Simulation summary

compound & symmetry & method & remark & result \\
\hline
monoclinic Sr$_{3}$Ir$_{2}$O$_{9}$ & Cm, No. 8 & r2SCAN+rVV10 & - & total spin moment per formula unit 0.00 μB \\
MnCoAl2 & Imma & DFT (r2SCAN) & - & total magnetization 0.00 μB per formula unit \\
tetragonal Ta$_{2}$VFe & P4/mmm, No. 123 & TASK & doubtful & total magnetic moment per formula unit 0.23 μB \\
rhombohedral AgNi$_{2}$IO$_{6}$ & R3, No. 146 & DFT (r2SCAN) & not the ground state & total magnetic moment 4.0 μB per formula unit \\
monoclinic Y$_{4}$GaN$_{5}$ & P2$_{1}$/c, No. 14 & DFT (r2SCAN) & - & total magnetization 0.00 μB per formula unit \\
FeHfF6 & Immm & r2SCAN+U & - & magnetic moment per formula unit 0.00 μB \\
tetragonal PdCu$_{3}$Au$_{2}$ & P4/nmm, No. 129 & DFT (r2SCAN) & - & magnetic moment 0.00 μB per formula unit \\
MoPt2-type WPt$_{2}$ & - & DFT (r2SCAN) & - & magnetic moment 0.00 μB/formula unit \\
hexagonal InNbS$_{2}$ & P-6m2, No. 187 & r2SCAN+rVV10 & - & total magnetic moment per formula unit 0.00 μB \\
tetragonal FePd$_{2}$Ni$_{5}$ & I4/mmm, No. 139 & DFT-PBEsol & - & magnetic moment per formula unit 6.37 μB \\
monoclinic Li$_{4}$VO$_{4}$F & Cc, No. 9 & DFT (r2SCAN) & - & total spin moment 0.00 μB/formula unit \\
orthorhombic ZrTiPbO$_{2}$ & Cmcm, No. 63 & PBEsol+SOC & another spin order may be lower & net magnetic moment 0.62 μB/formula unit \\
MnFe6 & C2/m & DFT-PBEsol & another spin order may be lower & magnetic moment 13.79 μB per formula unit \\
Ca2VO3 & P-3m1 & hybrid DFT (HSE06) & - & total magnetic moment per formula unit 0.00 μB \\
Ta2VB6 & P6/mmm & DFT (r2SCAN) & the magnetic order is undecided & net magnetic moment 1.22 μB per formula unit \\
alpha-Ca(BH$_{4}$)$_{2}$ & Fddd, No. 70 & hybrid DFT (HSE06) & - & total magnetic moment per formula unit 0.00 μB \\